Simulation summary

Compound  Space group  Case  Theory  Result
Ag2ZnSnTe3S  Cm  (010) surface, ending in Ag over Te and, on the other side, ending in ZnSnTeS over Ag  r2SCAN+rVV10  average surface energy 0.45 J m-2; isotropic part of the mean tensile surface stress 0.9 N/m
LiZn(SO4)F  Pnma  (101) surface, ending in O (out of SOF) over 2 O, ZnO, S2O (out of S2O2) and ZnO and, on the other side, ending in O (out of S2O2) over SF (out of SOF) and O  r²SCAN  average surface energy 0.57 J m-2; occupied surface-state energy referenced to the valence band top 0.86 eV; energy separation of unfilled surface states below the conduction-band bottom 0.32 eV; isotropic part of the mean tensile surface stress 1.1 N/m
(110) L12 CuAu3 surface  -  outermost layer CuAu, subsurface 2 Au and, on the other side, outermost layer 2 Au, subsurface CuAu  r²SCAN  average surface energy 1.19 J m-2; isotropic part of the mean tensile surface stress 1.3 N/m
barium indium oxide (Ba2In2O5)  C2/c  (10-1) surface plane, outermost layer In2O3, subsurface Ba2O2 and, on the other side, outermost layer Ba2O2, subsurface In2O3  r²SCAN  average surface energy 0.83 J m-2; isotropic part of the mean tensile surface stress 1.3 N/m
(10-10) intermetallic YPdSn surface  P-62m  outermost layer Sn, subsurface Pd and, on the other side, outermost layer YPdSn, subsurface Sn  r²SCAN  average surface energy 1.26 J m-2; isotropic part of the mean tensile surface stress 1.3 N/m
cobalt tin telluride (Co2Sn3Te3)  R-3  (11-20) surface plane, outermost layer a half-occupied layer of Te, subsurface Sn3Te2 and, on the other side, outermost layer a half-occupied layer of Te, subsurface 2 Sn  r²SCAN  average surface energy 0.92 J m-2; isotropic part of the mean tensile surface stress 0.1 N/m
(001) intermetallic Tm2NiSn6 surface  Cmmm  outermost layer NiSn4, subsurface Tm2Sn2 and, on the other side, outermost layer Tm2Sn2, subsurface NiSn4  r²SCAN  average surface energy 1.07 J m-2; isotropic part of the mean tensile surface stress 1.2 N/m
barium scandium bismuth sulfide (Ba2Sc2Bi2S)  I4/mmm  (101) surface plane, outermost layer ScS, subsurface Ba and, on the other side, outermost layer Ba, subsurface Bi  r2SCAN+rVV10  average surface energy 0.77 J m-2; isotropic part of the mean tensile surface stress 0.7 N/m
(110) L12 ZrIr3 surface  -  outermost layer ZrIr, subsurface 2 Ir and, on the other side, outermost layer 2 Ir, subsurface ZrIr  r²SCAN  average surface energy 2.89 J m-2; isotropic part of the mean tensile surface stress 2.1 N/m
indium gallium arsenide (InGa2As3)  Cc  (101) surface plane, outermost layer As, subsurface InGa2As  r2SCAN+rVV10  average surface energy 0.78 J m-2; isotropic part of the mean tensile surface stress 0.6 N/m
(111) L21 Rh2CuSn surface  -  outermost layer Rh, subsurface Sn and, on the other side, outermost layer Cu, subsurface Rh  r²SCAN  average surface energy 2.00 J m-2; isotropic part of the mean tensile surface stress 0.9 N/m
(01-12) Sb8Te3 surface  R-3m  outermost layer Sb, subsurface Sb and Te  r2SCAN+rVV10  average surface energy 0.51 J m-2; isotropic part of the mean tensile surface stress 1.0 N/m
Zr2Fe3Ge  P63/mmc  (0001) surface, ending in Ge over Zr and, on the other side, ending in Zr over 3 Fe  r²SCAN  average surface energy 2.28 J m-2; isotropic part of the mean tensile surface stress 3.5 N/m
CaMg4Ag  Pmma  (101) surface, ending in Mg over Ca and, on the other side, ending in Ca over Mg  r²SCAN  average surface energy 0.78 J m-2; isotropic part of the mean tensile surface stress 0.2 N/m
(10-11) Zr6CO surface  R32  outermost layer a half-occupied layer of Zr, subsurface C, Zr, Zr and Zr and, on the other side, outermost layer a half-occupied layer of Zr, subsurface Zr and O  r²SCAN  average surface energy 1.97 J m-2; isotropic part of the mean tensile surface stress 1.7 N/m
rubidium tin telluride (Rb2SnTe5)  I4/mcm  (101) surface plane, outermost layer Te, subsurface RbSn and, on the other side, outermost layer Te, subsurface RbTe  r2SCAN+rVV10  average surface energy 0.40 J m-2; isotropic part of the mean tensile surface stress 0.0 N/m
(100) C15 LaRh2 surface  -  outermost layer La, subsurface 2 Rh and, on the other side, outermost layer 2 Rh, subsurface La  r²SCAN  average surface energy 1.74 J m-2; isotropic part of the mean tensile surface stress 2.2 N/m
α-Zn3(BO3)(PO4)  -  (11-1) surface plane, outermost layer Zn, subsurface O and Zn and, on the other side, outermost layer B, subsurface O  r²SCAN  average surface energy 1.25 J m-2; isotropic part of the mean tensile surface stress -0.1 N/m